Simulation summary

When the type-II clathrate Na2CsSi17(110) surface (outermost layer Si, subsurface 3 Si and, on the other side, outermost layer CsNaSi5, subsurface Si) is calculated with DFT (r2SCAN), the surface energy γ̄ (mean of top and bottom surfaces) is 0.90 J m⁻² and the mean tensile surface stress averaged over in-plane directions is -0.2 N/m.
When PdLaSb2 in P4/nmm, No. 129 is calculated with PBEsol with spin–orbit coupling, the energy of the highest-frequency phonon mode is 21 meV.
We ran DFT (r2SCAN) on Al2Zn5 in P4/mbm, No. 127 and found that its stiffness matrix element C11 is 114 GPa, its stiffness matrix element C12 is 90.7 GPa, its stiffness matrix element C13 is 60.0 GPa, its stiffness matrix element C33 is 74.5 GPa, its stiffness matrix element C44 is 25.5 GPa and its stiffness matrix element C66 is 33.0 GPa.
We ran DFT (r2SCAN) on LaZnPO in P4/nmm and found that its modulus of rigidity is 44.6 GPa, its Young modulus is 113 GPa, its Poisson coefficient is 0.27, its calculated density is 5.75 g/cm3, its K is 78.3 GPa and its universal anisotropic index is 0.43.